First-principles data

Task: estimate the DFT-r2SCAN result for AlB2-type tungsten diboride.
Answer: total spin moment 0.00 μB per formula unit